TlBiO4 in P21/c by r²SCAN → magnetic moment 0.00 μB per formula unit